{"formula": "zircon-type yttrium arsenate", "sg": "I41/amd, tetragonal", "case": "As_Y center", "xc": "r2SCAN with HSE06 band edges", "remark": "further charges may be stable", "unpaired-spin count for q = +2": 0.00, "unpaired-spin count for q = +1": 1, "unpaired-spin count for q = 0": 0.00}